DFT results

PET-OMAD-S (machine-learned potential) run on Cd₂ZnS₃ (F222, no. 22) finished: unit cell volume = 546.5 Å³, number of atoms in the cell = 24, volume per atom = 22.77 Å³
DFT (LDA) run on InAg₃Se₂ (Pmmm, no. 47) finished: unit cell volume = 144.2 Å³, number of formula units Z = 1
MACE-MPA-0 (machine-learned potential) run on SnMoN2Br2 (P-6m2) finished: unit cell volume (Z = 1) = 134.6 Å³
DFT-PBEsol run on zinc-blende HgTe finished: unit cell volume (Z = 4) = 276.9 Å³
DFT-r2SCAN run on PdAg₂Au₂ (P1̄, no. 2) finished: unit cell volume = 168.8 Å³, number of atoms in the cell = 10
DFT-PBEsol run on CuCoRhF₆ (P312, no. 149) finished: unit cell volume = 107.1 Å³, number of formula units Z = 1, volume per atom = 11.90 Å³
DFT-PBE run on AlIn₃B₂P₂As₄ (C2, no. 5) finished: unit cell volume = 521.8 Å³, number of formula units Z = 2
r2SCAN+rVV10 run on NaIn₂S₃ (P3̄m1, no. 164) finished: unit cell volume = 126.1 Å³, number of formula units Z = 1
DFT-r2SCAN run on YThC2N (Cm) finished: unit cell volume (10 atoms) = 153.5 Å³
DFT-PBE run on KLi₂Sb (Pmmn, no. 59) finished: unit cell volume = 223.9 Å³, number of formula units Z = 2
DFT-r2SCAN run on ScO₂ (C2/m, no. 12) finished: unit cell volume = 126.5 Å³, number of atoms in the cell = 12, volume per atom = 10.54 Å³
HSEsol run on Fe₂Co₂Pd₄As₃P (Fmm2, no. 42) finished: unit cell volume = 616.8 Å³, number of formula units Z = 4
DFT-r2SCAN run on Ba3In2Al2 (C2/m) finished: unit cell volume = 513.7 Å³, number of atoms in the cell = 14
DFT-r2SCAN run on Hf₄Zn₂In₅ (P2/m, no. 10) finished: unit cell volume = 224.0 Å³, number of atoms in the cell = 11
DFT-r2SCAN run on La2Ag3Pd3Al4 (Amm2) finished: unit cell volume (24 atoms) = 462.6 Å³
r2SCAN+rVV10 run on SrNiIn₃ (Fmm2, no. 42) finished: unit cell volume (Z = 4) = 479.6 Å³
EAM (force field) run on TiTa₂Mo (Pm3̄m, no. 221) finished: unit cell volume (16 atoms) = 276.3 Å³, volume per atom = 17.27 Å³
DFT-r2SCAN run on CrNiAs (P6̄2m, no. 189) finished: unit cell volume = 121.3 Å³, number of atoms in the cell = 9
MACE-MPA-0+D3(BJ) (machine-learned potential) run on SeO₂ (Pmc2₁, no. 26) finished: unit cell volume = 177.6 Å³, number of atoms in the cell = 12, volume per atom = 14.80 Å³
PET-OMATPES (a learned potential that was trained on r2SCAN), at its own relaxed structure and not DFT's run on β-LiAl (Fd3̄m, no. 227) finished: unit cell volume = 251.8 Å³, number of formula units Z = 8
r2SCAN+rVV10 run on NaCuHf₂Se₅ (Cmcm, no. 63) finished: unit cell volume (36 atoms) = 826.6 Å³, volume per atom = 22.96 Å³
DFT-PBEsol run on TlAgPb₂F₆ (P3̄m1, no. 164) finished: unit cell volume (10 atoms) = 177.3 Å³, volume per atom = 17.73 Å³
r2SCAN+rVV10 run on Ag₂HfTe₃ (C2/m, no. 12) finished: unit cell volume = 660.2 Å³, number of formula units Z = 4
CHGNet 0.3.0 (machine-learned potential) run on TaPt3 (Pmmn) finished: unit cell volume = 127.9 Å³, number of formula units Z = 2
PET-OMat-S+D3(BJ) (machine-learned potential) run on Hf2Sn3S5Se5 (P3m1) finished: unit cell volume (Z = 1) = 356.8 Å³
r2SCAN+D3(BJ) run on CsBiSeTe (R3m, no. 160) finished: unit cell volume (hexagonal axes, 12 atoms) = 442.9 Å³, volume per atom = 36.91 Å³
r2SCAN+rVV10 run on AlNb₄Te₄Se₄ (F4̄3m, no. 216) finished: unit cell volume (52 atoms) = 1322 Å³
PET-OMat-S (machine-learned potential) run on Au₂HgSiS₃Se (Cm, no. 8) (remark: doubtful: it relaxed to a cell whose proportions differ from the given one's by over 8%) finished: unit cell volume = 415.0 Å³, number of formula units Z = 2, volume per atom = 25.94 Å³
SevenNet-l3i5 (machine-learned potential) run on Rh5Cu (P-3m1) finished: unit cell volume = 83.58 Å³, number of atoms in the cell = 6
r2SCAN+D3(BJ) run on Sb₂Ga₂Se₃Te₃ (P2/m, no. 10) finished: unit cell volume (10 atoms) = 272.6 Å³, volume per atom = 27.26 Å³
DFT-r2SCAN run on Sc₂Nb₂Fe₂Si₃Ge (Cm, no. 8) finished: unit cell volume = 307.8 Å³, number of formula units Z = 2
HISS+SOC run on Ti₆CSb (R3̄, no. 148) finished: unit cell volume (hexagonal axes) = 380.3 Å³, number of formula units Z = 3